Simulation summary

We ran r2SCAN on LuPtP (P-62m) and found that its unit cell volume (Z = 3) is 154.1 Å³ and its volume per atom is 17.12 Å³.

When rhombohedral Ni6Ti7 (R-3m) is calculated with optPBE-vdW, the unit cell volume (hexagonal axes) is 538.1 Å³, the number of formula units Z is 3 and the volume per atom is 13.80 Å³.

When monoclinic Ba15CdF24O4 (Cm) is calculated with PBE0, the unit cell volume (88 atoms) is 1859 Å³ and the volume per atom is 21.13 Å³.

When orthorhombic Mo2Ru5W (Fmm2) is calculated with r2SCAN, the unit cell volume is 458.2 Å³ and the number of formula units Z is 4.

We ran SevenNet-l3i5 (machine-learned potential) on Ruddlesden-Popper O4Sr2Zr and found that its unit cell volume is 223.8 Å³ and its number of formula units Z is 2.

When Heusler AlNi2Ta is calculated with r2SCAN0, the unit cell volume is 205.8 Å³ and the number of formula units Z is 4.

When cubic F6HfMg (Fm-3m) is calculated with r2SCAN0, the unit cell volume is 496.3 Å³ and the number of formula units Z is 4.

When tetragonal BaNa2P2 (I4/mmm) is calculated with r2SCAN, the unit cell volume is 247.5 Å³ and the number of atoms in the cell is 10.

When orthorhombic B3BeHf2 (Pmm2) is calculated with r2SCAN, the unit cell volume (6 atoms) is 63.06 Å³.

We ran r2SCAN on B4CN2 (Imma) and found that its unit cell volume is 178.4 Å³ and its number of formula units Z is 4.

We ran SevenNet-0+D3(BJ) (machine-learned potential) on monoclinic Ca4MgSe6Sr (C2/m) and found that its unit cell volume is 603.6 Å³ and its number of formula units Z is 2.

When tetragonal AlGaP2 (P-4m2) is calculated with GFN1-xTB (tight binding), the unit cell volume (8 atoms) is 175.7 Å³.

When tetragonal AsGa6P5 (P-4m2) is calculated with PET-OMAD-S (machine-learned potential), the unit cell volume is 246.2 Å³ and the number of atoms in the cell is 12.

We ran r2SCAN on rhombohedral AlMn4Mo2Si (R-3m) and found that its unit cell volume (hexagonal axes, Z = 3) is 336.2 Å³.

When tetragonal SnTi3 (I4/mmm) is calculated with LDA, the unit cell volume is 135.8 Å³ and the number of atoms in the cell is 8.

We ran r2SCAN+U+rVV10 on orthorhombic Cl4KMo (Cmc21) and found that its unit cell volume is 641.5 Å³ and its number of atoms in the cell is 24.

When rosiaite (lead metaantimonate) is calculated with AM05, the unit cell volume is 136.6 Å³ and the number of formula units Z is 1.

When tetragonal CdSeSnTe (P4/nmm) is calculated with rev-vdW-DF2, the unit cell volume is 221.3 Å³ and the number of formula units Z is 2.

We ran revPBE on pyrite-type manganese disulfide and found that its unit cell volume is 225.5 Å³ and its number of formula units Z is 4.

We ran PBEsol on RbInO2 (R-3m) and found that its unit cell volume (hexagonal axes, Z = 3) is 184.3 Å³.

We ran HSE06+D3 on monoclinic Bi2BrISe2 (Pm) and found that its unit cell volume is 208.0 Å³ and its number of formula units Z is 1.

We ran HSE06 on tetragonal SnV2 (I4/mmm) and found that its unit cell volume (6 atoms) is 92.52 Å³.

We ran N12 on rhombohedral B6Ta2W (R-3m) and found that its unit cell volume (hexagonal axes) is 244.0 Å³, its number of atoms in the cell is 27 and its volume per atom is 9.037 Å³.

We ran LDA on AgGaSSe (Cc) and found that its unit cell volume is 356.0 Å³ and its number of formula units Z is 4.

When orthorhombic MgSc2 (Cmcm) is calculated with PBEsol, the unit cell volume (12 atoms) is 275.9 Å³ and the volume per atom is 22.99 Å³.

We ran LDA on monoclinic AuB3P3 (Pm) and found that its unit cell volume (7 atoms) is 112.2 Å³.

We ran rev-vdW-DF2 on orthorhombic mercury(II) bromide iodide (HgIBr) (Cmc21) and found that its unit cell volume (12 atoms) is 434.5 Å³ and its volume per atom is 36.21 Å³.

We ran SevenNet-l3i5 (machine-learned potential) on YInP2 (P4/mmm) and found that its unit cell volume (Z = 1) is 88.68 Å³ and its volume per atom is 22.17 Å³.

We ran r2SCAN on hexagonal InPd2Sr (P63/mmc) and found that its unit cell volume (Z = 2) is 189.7 Å³.

When orthorhombic AgSbSe (Pnma) is calculated with r2SCAN, the unit cell volume (Z = 4) is 353.9 Å³.

When tetragonal LiTcTi2 (P4/mmm) is calculated with r2SCAN, the unit cell volume (4 atoms) is 64.36 Å³ and the volume per atom is 16.09 Å³.

We ran PBEsol on rhombohedral S3Se3Sn5Zn (R3) and found that its unit cell volume (hexagonal axes) is 1064 Å³ and its number of atoms in the cell is 36.